Simulation summary

Crystal & Symmetry & Case & Functional & Result \\
\hline
Ba-Sr compound BaSr$_5$ & P$\bar{6}$2m, hexagonal & - & r2SCAN meta-GGA & net spin moment 0.01 μB per atom \\
scandium molybdenum oxide Sc$_2$MoO$_6$ & P4$_2$/mnm, tetragonal & (110)-oriented surface, terminated by O over 2 O & r2SCAN meta-GGA & surface energy 0.82 J/m^2 \\
ZrPt2Cu & Pmmn & - & r2SCAN meta-GGA & net spin moment 0.00 μB per atom \\
Li$_2$CaGeO$_4$ & I$\bar{4}$2m, tetragonal & O-site N & HSE06 hybrid DFT & (+1/0) CTL above the VBM 1.43 eV; (+1/0) CTL below the CBM 4.75 eV; (0/-1) CTL above the VBM 2.79 eV; (0/-1) CTL below the CBM 3.38 eV \\
MgSb$_2$Te$_4$ & C2/m, monoclinic & - & r2SCAN+rVV10 & bulk/shear modulus ratio 1.89; speed of longitudinal sound waves 3.25 km/s; transverse speed of sound 1.81 km/s; average sound velocity 2.01 km/s; θ$_D$ 189 K; minimum lattice thermal conductivity 0.38 W/m·K \\
Pt2Mo-type MoNi$_2$ & - & -4.5% (001) biaxial strain & PET-OMAD-S (machine-learned potential) & cell volume per atom 11.3 Å3/atom \\
alluaudite-type AgMn$_3$(H$_2$AsO$_4$)(AsO$_4$)$_2$ & - & - & r2SCAN+U & occupation n_4d per Ag atom 9.9; Ag 4d-band center vs. VBM (occupied states) -1.91 eV; occupation n_3d per Mn atom 5.2; Mn 3d-band center vs. VBM (occupied states) -2.29 eV; occupation n_1s per H atom 0.4; H 1s-band center vs. VBM (occupied states) -8.77 eV \\
ordered In$_{0.2}$Al$_{0.8}$Sb & Imm2, orthorhombic & hole transport & HSE06 + spin-orbit coupling & thermoelectric power (TEP) at 300 K with doping of 1e+18 per cubic centimetre 389 μV K⁻¹; thermoelectric power (TEP) at 300 K with doping of 1e+19 per cubic centimetre 214 μV K⁻¹; thermoelectric power (TEP) at 300 K with doping of 1e+20 per cubic centimetre 90 μV K⁻¹; thermoelectric power (TEP) at 300 K with doping of 1e+21 per cubic centimetre 22 μV K⁻¹ \\